DFT results

Ir2NiSc3 [P-3m1] by r²SCAN => bulk modulus B_0 154 GPa
Cd9Rh4Nd11 [Cmmm] by r²SCAN => ΔE_f -0.54 eV per atom
C22H26Br2CuN2O4 [P-1] by r2SCAN+rVV10 => shortest C–Br distance 1.90 Å
ordered ZnTe0.25Se0.75 [R3m], Te self-interstitial, Δμ at the growth limit of lowest defect ΔH_f by r2SCAN+rVV10 with HSE06 band edges (remark: further charges may be stable) => formation energy (charge 0, Fermi level at VBM) 3.05 eV, formation energy (charge -1, Fermi level at VBM) 4.95 eV
CaGa2As2(10-14) covered by calcium(100) by r2SCAN+rVV10 => shortest interatomic distance across the interface 2.95 Å, interface dipole (ID) -0.580 eV
Ga2In5As7 [R3m] by PBEsol => lowest q = 0 optical phonon frequency ν_opt (minus sign if imaginary) 25.49 1/cm, lattice thermal conductivity (κ_xx + κ_yy + κ_zz)/3 at 300 K 12.50 W/(m K), in-plane (⊥ c) lattice thermal conductivity at 300 K 13.35 W/(m K), lattice thermal conductivity in the c direction at 300 K 10.80 W/(m K), mean phonon thermal conductivity κ_ph at 300 K, excluding phonon-isotope scattering 12.54 W/(m K)
Sn4AuRb3 [Pmmn] by r²SCAN => hole effective mass along c 0.19 m_0, m_h* (∥ a) 0.98 m_0
Rb4AcNp3O12 [Im-3m] by r²SCAN => shortest Np–O distance 1.96 Å, shortest Ac–O distance 2.43 Å, shortest Rb–O distance 3.11 Å
Rb2AgSnBr5 [Cmc21] by r2SCAN+rVV10 shifted to the HSE06 gap => RI (long-wavelength limit) 2.00, optical dielectric constant 3.99, n at 589 nm 2.09, long-wavelength birefringence 0.061, optical birefringence at 589 nm 0.087, Abbe coefficient 14
Cu2BeSiTe4 [I-4] by r²SCAN => lowest q = 0 optical phonon frequency ν_opt (minus sign if imaginary) 64.81 1/cm, lattice thermal conductivity (κ_xx + κ_yy + κ_zz)/3 at 300 K 11.25 W/(m K), in-plane (⊥ c) lattice thermal conductivity at 300 K 11.19 W/(m K), lattice thermal conductivity in the c direction at 300 K 11.39 W/(m K), mean phonon thermal conductivity κ_ph at 300 K, excluding phonon-isotope scattering 11.64 W/(m K)
CBrN [Imm2] by rVV10 => lowest q = 0 optical phonon frequency ν_opt (minus sign if imaginary) 115.8 1/cm
HgZr2ScN [P4/mmm] by SG4 => lowest q = 0 optical phonon frequency ν_opt (minus sign if imaginary) 105.3 1/cm